Task: estimate the HISS result for normal spinel MgIn2S4.
Answer: computed HISS band gap 3.12 eV and computed HISS minimum direct gap minus fundamental gap 0.00 eV